First-principles data

[r2SCAN] RhTi3V4S14 (space group P3, trigonal): conventional cell volume (Z = 1) = 394.7 Å³
[PET-OMAD-S (machine-learned potential)] Mg2ZnS3 (space group P63/mcm, hexagonal): cell volume (Z = 2) = 221.7 Å³
[r2SCAN] Zr2WAl (space group P4/mmm, tetragonal): volume of the conventional unit cell (4 atoms) = 76.66 Å³
[r2SCAN] MgCd7O8 (space group Cm, monoclinic): unit cell volume = 506.3 Å³, number of formula units Z = 2
[r2SCAN] BaAu2SnSe4 (space group I222, orthorhombic): unit-cell volume = 476.9 Å³, number of atoms in the cell = 16
[PBE] K2Na2Au3 (space group P6/mmm): unit cell volume (Z = 1) = 184.1 Å³
[PET-OMat-S (machine-learned potential)] GaAlP2 (space group P-4m2): unit-cell volume = 83.52 Å³, number of formula units Z = 1
[HSE12s] TaNi6Si4 (space group P-6m2, hexagonal): volume of the unit cell (11 atoms) = 126.8 Å³
[PET-OMAD-S (machine-learned potential)] Ti3V2N4 (space group C2/m, monoclinic): unit-cell volume (Z = 2) = 176.7 Å³
[r2SCAN] Sr2Mn2O5 (space group Pbam, orthorhombic): unit-cell volume = 224.3 Å³, number of atoms in the cell = 18
[r2SCAN] Sr2CaRh4Sn3 (space group P-4m2, tetragonal): unit-cell volume (10 atoms) = 227.2 Å³, volume per atom = 22.72 Å³
[PBEsol] Li3LuBr6 (space group R3, rhombohedral): unit cell volume (hexagonal axes) = 739.3 Å³, number of atoms in the cell = 30
[r2SCAN+D3(BJ)] Si2GeO6 (space group C222, orthorhombic): unit cell volume = 259.5 Å³, number of atoms in the cell = 18
[HSE06] NiHfW3O12 (space group Pna21, orthorhombic): cell volume (Z = 4) = 1223 Å³, volume per atom = 17.98 Å³
[r2SCAN+rVV10] Ba3MgO4 (space group P4/nmm, tetragonal): volume of the unit cell = 287.8 Å³, number of atoms in the cell = 16
[PET-OMat-S (machine-learned potential)] NbOF2 (space group P4/mmm, tetragonal): conventional cell volume = 67.86 Å³, number of atoms in the cell = 4
[r2SCAN] BeAl2SiC3 (space group R3m): cell volume (hexagonal axes, 21 atoms) = 212.7 Å³
[rMS-RPBEl] K2CdGeS4 (space group I-4, tetragonal): unit-cell volume (Z = 2) = 469.6 Å³
[r2SCAN] Sr2AgO2At (space group R-3m): cell volume (hexagonal axes, 18 atoms) = 460.1 Å³
[PBEsol] SrO (space group P63/mmc, hexagonal): volume of the unit cell = 79.97 Å³, number of formula units Z = 2
[r2SCAN] GdCu2 (space group P6/mmm, hexagonal): unit cell volume (Z = 1) = 55.56 Å³, volume per atom = 18.52 Å³
[r2SCAN] Ag4CaBi2 (space group R-3m, rhombohedral): cell volume (hexagonal axes, 21 atoms) = 491.3 Å³, volume per atom = 23.40 Å³
[r2SCAN] YPdPt2Ge2 (space group P-3m1, trigonal): conventional cell volume (6 atoms) = 106.0 Å³
[LDA] GaAlAsBi (space group R3m, rhombohedral): unit cell volume (hexagonal axes) = 317.0 Å³, number of atoms in the cell = 12